Simulation summary

| Crystal | Symmetry | Functional | Result |
|---|---|---|---|
| Pd5Se | No. 12 | r2SCAN | r²SCAN adsorption energy of H -0.69 eV; ΔE_ads(CO) at the r²SCAN level -2.128 eV; r²SCAN adsorption energy difference ΔE_H − ΔE_CO 1.44 eV |
| Ga2MnNi9(1 1 3) surface | No. 123 | r2SCAN | r²SCAN adsorption energy of H -0.79 eV; r²SCAN adsorption energy of Cl -1.80 eV; r²SCAN adsorption energy difference ΔE_H* − ΔE_Cl* 1.01 eV |
| IrNiO4(0 1 0) surface | No. 65 | r2SCAN | r²SCAN adsorption energy of H -1.76 eV; ΔE_ads(CH3) at the r²SCAN level -0.64 eV; r²SCAN adsorption energy difference ΔE_H − ΔE_CH3 -1.11 eV |